DFT results

crystal, symmetry, method, remark, result
Mg2Ga2Se5, "P-3m1, trigonal", r2SCAN + SOC, "The undoped crystal's own electrons and holes change the coefficient by 10 μV/K or more up to 10¹⁸ per cm³ at 900 K, and the second set's often at heavier doping and lower temperature too. Those values hang on the gap, and on giving electrons and holes the same relaxation time. r2SCAN usually makes a gap too narrow. HSE06 gives these bands a gap of 1.24 eV", "undoped Seebeck coefficient (a, 600 K) -541 μV/K; undoped Seebeck coefficient (a, 900 K) -384 μV/K; undoped Seebeck coefficient (c, 600 K) -754 μV/K; undoped Seebeck coefficient (c, 900 K) -508 μV/K"
pyrargyrite Ag3SbS3, R3c, r2SCAN + SOC, "The undoped crystal's own electrons and holes change the coefficient by 10 μV/K or more up to 10¹⁸ per cm³ at 900 K, and the second set's often at heavier doping and lower temperature too. Those values hang on the gap, and on giving electrons and holes the same relaxation time. r2SCAN usually makes a gap too narrow. HSE06 gives these bands a gap of 1.44 eV", "undoped Seebeck coefficient (a, 600 K) 138 μV/K; undoped Seebeck coefficient (a, 900 K) 152 μV/K; undoped Seebeck coefficient (c, 600 K) -396 μV/K; undoped Seebeck coefficient (c, 900 K) -310 μV/K"
Li7Ge2, "Cmmm, orthorhombic", r2SCAN + SOC, "The undoped crystal's own electrons and holes change the coefficient by 10 μV/K or more up to 10²¹ per cm³ at 300 K, up to 10²¹ at 600 K and up to 10²¹ at 900 K, and the second set's often at heavier doping and lower temperature too. Those values, of which some even have their sign reversed, hang on the overlap, and on giving electrons and holes the same relaxation time. r2SCAN can close a real gap. HSE06 gives these bands no gap", undoped Seebeck coefficient (300 K) -5 μV/K; undoped Seebeck coefficient (600 K) -9 μV/K; undoped Seebeck coefficient (900 K) -11 μV/K
CaCuScTe2Se, Cmcm, r2SCAN + SOC, "The undoped crystal's own electrons and holes change the coefficient by 10 μV/K or more up to 10¹⁸ per cm³ at 600 K and up to 10¹⁹ at 900 K, and the second set's often at heavier doping and lower temperature too. Those values hang on the gap, and on giving electrons and holes the same relaxation time. r2SCAN usually makes a gap too narrow. HSE06 gives these bands a gap of 0.84 eV", undoped Seebeck coefficient (300 K) 163 μV/K; undoped Seebeck coefficient (600 K) 64 μV/K; undoped Seebeck coefficient (900 K) 42 μV/K
BaVN2, "Cmce, orthorhombic", r2SCAN + SOC, "The undoped crystal's own electrons and holes change the coefficient by 10 μV/K or more up to 10¹⁸ per cm³ at 300 K, up to 10²⁰ at 600 K and up to 10²¹ at 900 K, and the second set's often at heavier doping and lower temperature too. Those values, of which some even have their sign reversed, hang on the gap, and on giving electrons and holes the same relaxation time. r2SCAN usually makes a gap too narrow", undoped Seebeck coefficient (300 K) 55 μV/K; undoped Seebeck coefficient (600 K) -60 μV/K; undoped Seebeck coefficient (900 K) -114 μV/K
sodium silicide (NaSi), "C2/c, monoclinic", r2SCAN + SOC, -, "undoped Seebeck coefficient (best conducting, 900 K) 230 μV/K; undoped Seebeck coefficient (second, 900 K) -915 μV/K; undoped Seebeck coefficient (third, 900 K) -615 μV/K"
Ba3Sb2P, "P-62m, hexagonal", HSE06 + SOC, -, undoped Seebeck coefficient (300 K) -622 μV/K; undoped Seebeck coefficient (600 K) -406 μV/K; undoped Seebeck coefficient (900 K) -339 μV/K
ZrGeTe4, "Cmc2_1, orthorhombic", HSE06 + SOC, -, "undoped Seebeck coefficient (c, 300 K) 272 μV/K; undoped Seebeck coefficient (c, 600 K) 126 μV/K; undoped Seebeck coefficient (c, 900 K) 70 μV/K"
AuSn2As3, Cc, r2SCAN + SOC, "The undoped crystal's own electrons and holes change the coefficient by 10 μV/K or more up to 10²⁰ per cm³ at 300 K, up to 10²⁰ at 600 K and up to 10²¹ at 900 K, and the second set's often at heavier doping and lower temperature too. Those values, of which some even have their sign reversed, hang on the overlap, and on giving electrons and holes the same relaxation time. r2SCAN can close a real gap. HSE06 gives these bands no gap", undoped Seebeck coefficient (300 K) -10 μV/K; undoped Seebeck coefficient (600 K) -24 μV/K; undoped Seebeck coefficient (900 K) -36 μV/K
ZnIn2SnSb4, "I-42m, tetragonal", r2SCAN + SOC, "The undoped crystal's own electrons and holes change the coefficient by 10 μV/K or more up to 10¹⁹ per cm³ at 300 K, up to 10¹⁹ at 600 K and up to 10²⁰ at 900 K, and the second set's often at heavier doping and lower temperature too. Those values, of which some even have their sign reversed, hang on the gap, and on giving electrons and holes the same relaxation time. r2SCAN usually makes a gap too narrow. HSE06 gives these bands a gap of 0.22 eV", undoped Seebeck coefficient (300 K) -84 μV/K; undoped Seebeck coefficient (600 K) -98 μV/K; undoped Seebeck coefficient (900 K) -89 μV/K
BaInAsO, "Pmc2_1, orthorhombic", HSE06 + SOC, -, "undoped Seebeck coefficient (a, 600 K) -896 μV/K; undoped Seebeck coefficient (a, 900 K) -646 μV/K; undoped Seebeck coefficient (b, 600 K) -861 μV/K; undoped Seebeck coefficient (b, 900 K) -637 μV/K; undoped Seebeck coefficient (c, 600 K) 652 μV/K; undoped Seebeck coefficient (c, 900 K) 504 μV/K"
Ga2SiSe, I-42d, r2SCAN + SOC, -, undoped Seebeck coefficient (600 K) -498 μV/K; undoped Seebeck coefficient (900 K) -320 μV/K
RbBiS2, "R-3m, rhombohedral", r2SCAN + SOC, "The undoped crystal's own electrons and holes change the coefficient by 10 μV/K or more up to 10¹⁸ per cm³ at 900 K, and the second set's often at heavier doping and lower temperature too. Those values hang on the gap, and on giving electrons and holes the same relaxation time. r2SCAN usually makes a gap too narrow. HSE06 gives these bands a gap of 1.49 eV", "undoped Seebeck coefficient (a, 900 K) -403 μV/K; undoped Seebeck coefficient (c, 900 K) -173 μV/K"
Ba5Sb2OSe, "P4/mmm, tetragonal", r2SCAN + SOC, "The undoped crystal's own electrons and holes change the coefficient by 10 μV/K or more up to 10¹⁸ per cm³ at 900 K, and the second set's often at heavier doping and lower temperature too. Those values hang on the gap, and on giving electrons and holes the same relaxation time. r2SCAN usually makes a gap too narrow", "undoped Seebeck coefficient (a, 600 K) 11 μV/K; undoped Seebeck coefficient (a, 900 K) -14 μV/K; undoped Seebeck coefficient (c, 600 K) -529 μV/K; undoped Seebeck coefficient (c, 900 K) -300 μV/K"
monoclinic dicopper tin trisulfide, -, r2SCAN + SOC, "The undoped crystal's own electrons and holes change the coefficient by 10 μV/K or more up to 10¹⁹ per cm³ at 300 K, up to 10²⁰ at 600 K and up to 10²⁰ at 900 K, and the second set's often at heavier doping and lower temperature too. Those values, of which some even have their sign reversed, hang on the gap, and on giving electrons and holes the same relaxation time. r2SCAN usually makes a gap too narrow. HSE06 gives these bands a gap of 0.57 eV", "undoped Seebeck coefficient (best conducting, 300 K) 32 μV/K; undoped Seebeck coefficient (best conducting, 600 K) 38 μV/K; undoped Seebeck coefficient (best conducting, 900 K) 17 μV/K; undoped Seebeck coefficient (second, 300 K) -81 μV/K; undoped Seebeck coefficient (second, 600 K) -61 μV/K; undoped Seebeck coefficient (second, 900 K) -45 μV/K"
ordered AlSb0.75As0.25, "P-43m, cubic", HSE06 + SOC, -, undoped Seebeck coefficient (600 K) -367 μV/K; undoped Seebeck coefficient (900 K) -224 μV/K
h-gallium telluride, -, HSE06 + SOC, -, undoped Seebeck coefficient (600 K) -63 μV/K
Ag2CdSiTeS3, "Cm, monoclinic", r2SCAN + SOC, "The undoped crystal's own electrons and holes change the coefficient by 10 μV/K or more up to 10¹⁸ per cm³ at 900 K, and the second set's often at heavier doping and lower temperature too. Those values hang on the gap, and on giving electrons and holes the same relaxation time. r2SCAN usually makes a gap too narrow. HSE06 gives these bands a gap of 1.49 eV", "undoped Seebeck coefficient (best conducting, 600 K) -219 μV/K; undoped Seebeck coefficient (best conducting, 900 K) -134 μV/K; undoped Seebeck coefficient (second, 600 K) -710 μV/K; undoped Seebeck coefficient (second, 900 K) -486 μV/K; undoped Seebeck coefficient (third, 600 K) -650 μV/K; undoped Seebeck coefficient (third, 900 K) -458 μV/K"
antiperovskite Sc3PbB, -, r2SCAN + SOC, "The undoped crystal's own electrons and holes change the coefficient by 10 μV/K or more up to 10²¹ per cm³ at 300 K, up to 10²¹ at 600 K and up to 10²¹ at 900 K, and the second set's often at heavier doping and lower temperature too. Those values hang on the overlap, and on giving electrons and holes the same relaxation time. r2SCAN can close a real gap. HSE06 gives these bands no gap", undoped Seebeck coefficient (300 K) 40 μV/K; undoped Seebeck coefficient (600 K) 39 μV/K; undoped Seebeck coefficient (900 K) 36 μV/K
RbZn4P3, "P4/mmm, tetragonal", HSE06 + SOC, -, "undoped Seebeck coefficient (a, 600 K) -390 μV/K; undoped Seebeck coefficient (a, 900 K) -266 μV/K; undoped Seebeck coefficient (c, 900 K) 748 μV/K"
SrIr2B2, "Fddd, orthorhombic", HSE06 + SOC, -, undoped Seebeck coefficient (300 K) 7 μV/K; undoped Seebeck coefficient (600 K) 17 μV/K; undoped Seebeck coefficient (900 K) 24 μV/K
Nb2PdS5, "C2/m, monoclinic", r2SCAN + SOC, "The undoped crystal's own electrons and holes change the coefficient by 10 μV/K or more up to 10²¹ per cm³ at 300 K, up to 10²¹ at 600 K and up to 10²¹ at 900 K, and the second set's often at heavier doping and lower temperature too. Those values, of which some even have their sign reversed, hang on the overlap, and on giving electrons and holes the same relaxation time. r2SCAN can close a real gap. HSE06 gives these bands no gap", "undoped Seebeck coefficient (best conducting, 300 K) -13 μV/K; undoped Seebeck coefficient (best conducting, 600 K) -38 μV/K; undoped Seebeck coefficient (best conducting, 900 K) -49 μV/K; undoped Seebeck coefficient (second, 300 K) 32 μV/K; undoped Seebeck coefficient (second, 600 K) 17 μV/K; undoped Seebeck coefficient (second, 900 K) 1 μV/K"
Rb3BAs2, "C2/c, monoclinic", r2SCAN + SOC, -, undoped Seebeck coefficient (900 K) -823 μV/K
Cu2GaAlTe4, I-4, HSE06 + SOC, -, undoped Seebeck coefficient (900 K) -99 μV/K